{"formula": "Mg2CuGe", "sg": "P21/m, monoclinic", "xc": "DFT-r2SCAN", "formation energy from the elements [eV/atom]": -0.14}
{"formula": "Sc2Cu7", "sg": "R-3m, rhombohedral", "xc": "DFT-r2SCAN", "number of 3d electrons per scandium atom in filled states": 1.9, "scandium 3d band centre (filled states only, Fermi level at zero) [eV]": -2.21, "number of 3d electrons per copper atom in filled states": 9.7, "copper 3d band centre (filled states only, Fermi level at zero) [eV]": -3.30}